Simulation summary

[DFT (PBE)] hexagonal CuF in P63/mmc: unit cell volume = 59.36 Å³, number of atoms in the cell = 4
[DFT (PBEsol)] monoclinic ZnAl4HfN6 in Cm: unit cell volume = 272.4 Å³, number of atoms in the cell = 24
[r2SCAN+rVV10] Lu2Ag2CdSe5 in C2/m: unit cell volume (20 atoms) = 458.4 Å³
[r2SCAN+U+rVV10] BaFe2O3(OH)2·9H2O in P-1: unit cell volume (Z = 2) = 649.0 Å³
[HSE06+D3] orthorhombic NaMnF3 in Pnma: unit cell volume (20 atoms) = 249.4 Å³
[rev-vdW-DF2] Hf2Sn2S5Se3 in Pm: unit cell volume = 288.1 Å³, number of atoms in the cell = 12
[vdW-DF-cx] InBr in Cmcm: unit cell volume = 246.0 Å³, number of atoms in the cell = 8
[DFT (PBEsol)] orthorhombic Ti2TaNi3Ge3 in Amm2: unit cell volume (18 atoms) = 245.4 Å³, volume per atom = 13.63 Å³